Within r²SCAN, SrFe₂AsP (I4mm) is found to have a unit cell volume (Z = 2) of 188.7 Å³ and a volume per atom of 18.87 Å³.
Within r²SCAN, La₂MgIn₅ (I4/mmm) is found to have a unit cell volume of 429.6 Å³ and a number of atoms in the cell of 16.
Within r2SCAN+D3(BJ), CuCN (P6mm) (remark: doubtful: two programs disagree under rev-vdW-DF2) is found to have a unit cell volume (Z = 1) of 44.14 Å³.
ordered Cd₀.₂₅Hg₀.₅Zn₀.₂₅S (R3m) was studied in r²SCAN, where its unit cell volume (hexagonal axes, 24 atoms) equals 579.9 Å³ and its volume per atom equals 24.16 Å³.
Within GFN1-xTB (tight binding), Al₃Ga₂PAs₄ (Imm2) is found to have a unit cell volume of 446.9 Å³ and a number of formula units Z of 2.
In2SbAs (P3m1) was studied in PBEsol, where its unit cell volume equals 248.8 Å³ and its number of formula units Z equals 2.
CaB₂SnO₆ (R3̄) was studied in PBE, where its unit cell volume (hexagonal axes, Z = 3) equals 340.0 Å³.
Cu2Te (Fm-3m) was studied in RPBE, where its unit cell volume (Z = 4) equals 244.6 Å³.
LuTiNO₂ (I2₁2₁2₁) was studied in PBEsol, where its unit-cell volume (Z = 4) equals 222.0 Å³.
Co₃Cu (I4/mmm) was studied in PBEsol, where its conventional cell volume (8 atoms) equals 85.19 Å³.
Within r2SCAN+D4, AlS (R3m) is found to have a conventional cell volume (hexagonal axes, Z = 6) of 262.8 Å³.
Within SevenNet-0 (machine-learned potential), ZrNbSi2 (R-3m) (remark: doubtful: it relaxed to a cell whose proportions differ from the given one's by over 8%) is found to have a cell volume V (hexagonal axes, 12 atoms) of 216.5 Å³.
In₃GaN₄ (Pc) was studied in PBEsol, where its cell volume V equals 228.8 Å³ and its number of formula units Z equals 2.
ordered HgS₀.₈₇₅Se₀.₁₂₅ (P3m1) was studied in Stillinger-Weber (force field), where its unit-cell volume (16 atoms) equals 407.6 Å³ and its volume per atom equals 25.48 Å³.
Co₇H (R3̄) was studied in r²SCAN, where its volume of the unit cell (hexagonal axes) equals 235.2 Å³ and its number of formula units Z equals 3.
Within r²SCAN, BaPdAs₂ (Cmmm) is found to have a volume of the unit cell (16 atoms) of 395.5 Å³.
Within PET-OMAD-S (machine-learned potential), Nb₄Si₃C (Pm3̄m) is found to have a volume of the conventional unit cell (8 atoms) of 121.5 Å³ and a volume per atom of 15.19 Å³.
Within r2SCANh, Hg₂Nb₂O₇ (Fd3̄m) is found to have a volume of the unit cell (88 atoms) of 1140 Å³.
Mg₄ZnCdO₆ (C2/m) was studied in HSE06, where its unit cell volume (24 atoms) equals 240.4 Å³.
Within PBEsol, WTi₂VO₈ (P2/m) is found to have a volume of the unit cell (Z = 1) of 125.9 Å³.
BaSr₂As (R3̄m) was studied in r2SCAN+rVV10, where its volume of the unit cell (hexagonal axes, Z = 3) equals 597.7 Å³.
Within PBEsol, BaPdPbSi₂ (I4mm) is found to have a unit cell volume (Z = 2) of 226.0 Å³.
Within r²SCAN, MgMnB₄ (P6/mmm) is found to have a cell volume of 52.62 Å³ and a number of formula units Z of 1.
K4OBr2 (I4/mmm) was studied in r2SCAN+rVV10, where its volume of the unit cell equals 424.9 Å³ and its number of atoms in the cell equals 14.